Calculated properties

## Ba₂Cd₁₇ in R3̄m
r²SCAN results
volume per atom: 24.2 A^3/atom

## Sr₄Pt₃Ag in Pmm2
r²SCAN results
volume per atom: 27.4 A^3/atom

## NiIr₂O₅ in Cc
r2SCAN+U results
volume per atom: 10.7 A^3/atom

## BaZn₃Si in R3m
GGA-PBEsol results
volume per atom: 22.2 A^3/atom